First-principles data

compound	space group	functional	remark	result
ScGaO3	C2/m, no. 12	DFT (PBE)	-	unit cell volume (Z = 4) 228.0 Å³; volume per atom 11.40 Å³
Fe3Al3Si2	P-1	r2SCAN meta-GGA	-	cell volume 199.7 Å³; number of formula units Z 2; volume per atom 12.48 Å³
Al3Se2S	C2/c, no. 15	DFT (PBEsol)	-	volume of the unit cell 450.7 Å³; number of formula units Z 4; volume per atom 18.78 Å³
Ba4GaO	P21/m	r2SCAN meta-GGA	-	volume of the unit cell 494.0 Å³; number of formula units Z 2
K3Pb5ThF17	P1, no. 1	r2SCAN meta-GGA	-	cell volume 426.9 Å³; number of atoms in the cell 26
ZrCuSn	P63mc, no. 186	r2SCAN-L	-	volume of the conventional unit cell 113.9 Å³; number of formula units Z 2
In4SbTe3	I4/mmm, no. 139	DFT (PBEsol)	-	volume of the conventional unit cell (Z = 2) 458.8 Å³
Zr2Nb5Rh6	R-3m, no. 166	r2SCAN meta-GGA	-	cell volume (hexagonal axes) 646.6 Å³; number of atoms in the cell 39
C10H7As3	P-1, no. 2	r2SCAN+D3(BJ)	-	volume of the conventional unit cell 522.4 Å³; number of formula units Z 2
VSn2S6	R-3, no. 148	rVV10	-	volume of the conventional unit cell (hexagonal axes, 27 atoms) 588.3 Å³
titanium (Ti)	Fm-3m, no. 225	r2SCAN meta-GGA	-	cell volume (4 atoms) 70.48 Å³
PbCdTe2	Pmc21, no. 26	r2SCAN meta-GGA	-	unit cell volume (8 atoms) 321.5 Å³
Mg2B2O5	P-1	r2SCAN meta-GGA	-	volume of the conventional unit cell 170.6 Å³; number of formula units Z 2
SnSiO4	C2	DFT (PBEsol)	-	cell volume (24 atoms) 429.8 Å³
aluminum niobate (AlNbO4)	I-4m2, no. 119	r2SCAN meta-GGA	-	unit cell volume (12 atoms) 136.9 Å³
CuC4N6	P42/mnm, no. 136	DFT (PBEsol)	doubtful	unit cell volume (22 atoms) 354.1 Å³
monoclinic germanium arsenide	C2/m, no. 12	r2SCAN+D4	-	volume of the conventional unit cell (24 atoms) 571.7 Å³
PaIrAl	P-62m	r2SCAN meta-GGA	-	volume of the unit cell (9 atoms) 173.1 Å³
C3H9Br2N	P21/c, no. 14	r2SCAN+rVV10	-	unit cell volume 659.4 Å³; number of atoms in the cell 60
Sc4IrIn3	P4/mmm, no. 123	r2SCAN meta-GGA	-	conventional cell volume 167.1 Å³; number of formula units Z 1; volume per atom 20.89 Å³
In3TeIS	P3m1, no. 156	DFT (PBEsol)	-	unit-cell volume (Z = 1) 174.1 Å³
TlCdGeBr5	C2/c, no. 15	r2SCAN+rVV10	-	unit cell volume 1055 Å³; number of atoms in the cell 32
AgBSe2	Cc, no. 9	r2SCAN+rVV10	-	unit cell volume 299.7 Å³; number of atoms in the cell 16
Ga7P4As3	R3m, no. 160	PET-OMat-S (machine-learned potential)	-	unit-cell volume (hexagonal axes, 42 atoms) 927.5 Å³